Calculated properties

* cubic MgAl2O4 (100)/monoclinic NdS2 (100) interface: r²SCAN+rVV10 shortest interfacial contact distance 2.25 Å
* hexagonal Tc (10-11)/orthorhombic YF3 (010) interface: r²SCAN+rVV10 shortest interfacial contact distance 2.21 Å, interface dipole Δ 1.02 eV